DFT results

When MnFeAl₂ in P4/mmm is calculated with DFT-LDA, the lowest optical phonon at the zone centre (negative if imaginary) is 221.9 cm⁻¹. When AgCuScSe₃ in Cmcm is calculated with r2SCAN+rVV10, the mean Bader basin volume (Ag) is 18.9 Å³, the mean Bader basin volume (Cu) is 12.8 Å³, the mean Bader basin volume (Sc) is 10.6 Å³ and the mean Bader basin volume (Se) is 26.4 Å³. When PbCdSe₂ in R3̄m is calculated with evGW0@r2SCAN, the theoretical smallest direct gap is 1.321 eV. When C15 LaMg₂(111) surface in Fd3̄m (terminated by half a layer of Mg over La) is calculated with DFT (r2SCAN), the work function is 2.68 eV. We ran DFT (r2SCAN) on Ba₂NiZn₂ in R3̄m and found that its electrons per atom (filled shells, Ba 5p) is 6.0, its band centre from the Fermi level (filled shells, Ba 5p) is -14.49 eV, its electrons per atom (filled shells, Ni 3d) is 9.1, its band centre from the Fermi level (filled shells, Ni 3d) is -1.47 eV, its electrons per atom (filled shells, Zn 3d) is 10 and its band centre from the Fermi level (filled shells, Zn 3d) is -7.36 eV. We ran DFT (r2SCAN) on Sc₂RuGe₂ in C2/m and found that its unscreened plasma energy of free electrons is 1.98 eV, its least unscreened plasma energy over polarisations is 1.60 eV, its lowest plasmon is 17.35 eV, its sunlight absorbed by an opaque piece is 50 %, its daylight through a 10 nm film is 27 % and its width of hyperbolic range is 0.00 eV. When AlV₂F₉ in P3̄m1 is calculated with r2SCAN+U, the mean Bader charge (Al) is 2.66 e, the mean Bader charge (V) is 2.19 e and the mean Bader charge (F) is -0.78 e. We ran hybrid DFT (HSE06) on AgIrF5 in C2/c and found that its theoretical band gap is 2.02 eV.